* C12H11NO3 [Pc]: r2SCAN+rVV10 shifted to the HSE06 gap photon energy at which the direct absorption coefficient reaches 1 μm⁻¹ 4.44 eV, calculated offset of the absorption onset above the band gap 0.30 eV, photon energy at which the direct absorption coefficient reaches 10 μm⁻¹ 4.53 eV, direct contribution to the absorption coefficient at 589 nm 0.00 per μm, photovoltaic efficiency limit of a 0.5 μm film from direct optical transitions 0.0 %
* Cs3Ca2At2Cl5 [I4/mmm]: r2SCAN+rVV10 shifted to the HSE06 gap photon energy at which the direct absorption coefficient reaches 1 μm⁻¹ 4.84 eV, calculated offset of the absorption onset above the band gap 0.03 eV, photon energy at which the direct absorption coefficient reaches 10 μm⁻¹ 5.40 eV, direct contribution to the absorption coefficient at 589 nm 0.00 per μm, photovoltaic efficiency limit of a 0.5 μm film from direct optical transitions 0.0 %
* triclinic CsYSe3O8 [P-1]: r2SCAN shifted to the HSE06 gap photon energy at which the direct absorption coefficient reaches 1 μm⁻¹ 5.29 eV, calculated offset of the absorption onset above the band gap 0.10 eV, photon energy at which the direct absorption coefficient reaches 10 μm⁻¹ 5.44 eV, direct contribution to the absorption coefficient at 589 nm 0.00 per μm, photovoltaic efficiency limit of a 0.5 μm film from direct optical transitions 0.0 %
* orthorhombic CHAgO2 [Pccn]: r2SCAN+rVV10 shifted to the HSE06 gap photon energy at which the direct absorption coefficient reaches 1 μm⁻¹ 4.55 eV, calculated offset of the absorption onset above the band gap 0.31 eV, direct contribution to the absorption coefficient at 589 nm 0.00 per μm, photovoltaic efficiency limit of a 0.5 μm film from direct optical transitions 0.0 %
* trigonal FrRb2I3 [P-3m1]: r2SCAN+rVV10 shifted to the HSE06 gap photon energy at which the direct absorption coefficient reaches 1 μm⁻¹ 4.76 eV, calculated offset of the absorption onset above the band gap 0.03 eV, photon energy at which the direct absorption coefficient reaches 10 μm⁻¹ 5.55 eV, direct contribution to the absorption coefficient at 589 nm 0.00 per μm, photovoltaic efficiency limit of a 0.5 μm film from direct optical transitions 0.0 %
* monoclinic CaFeSi2O6 [C2/c]: r2SCAN+U shifted to the HSE06 gap photon energy at which the direct absorption coefficient reaches 1 μm⁻¹ 3.68 eV, calculated offset of the absorption onset above the band gap 0.06 eV, photon energy at which the direct absorption coefficient reaches 10 μm⁻¹ 6.51 eV, direct contribution to the absorption coefficient at 589 nm 0.00 per μm, photovoltaic efficiency limit of a 0.5 μm film from direct optical transitions 0.4 %
* monoclinic Li3Ni(CO3)(PO4) [P21/m]: r2SCAN+U shifted to the HSE06 gap photon energy at which the direct absorption coefficient reaches 1 μm⁻¹ 5.95 eV, calculated offset of the absorption onset above the band gap 0.28 eV, photon energy at which the direct absorption coefficient reaches 10 μm⁻¹ 6.26 eV, direct contribution to the absorption coefficient at 589 nm 0.00 per μm, photovoltaic efficiency limit of a 0.5 μm film from direct optical transitions 0.0 %
* monoclinic SrMn2F6 [C2/m]: r2SCAN+U shifted to the HSE06 gap photon energy at which the direct absorption coefficient reaches 1 μm⁻¹ 6.29 eV, calculated offset of the absorption onset above the band gap 1.46 eV, photon energy at which the direct absorption coefficient reaches 10 μm⁻¹ 8.43 eV, direct contribution to the absorption coefficient at 589 nm 0.00 per μm, photovoltaic efficiency limit of a 0.5 μm film from direct optical transitions 0.0 %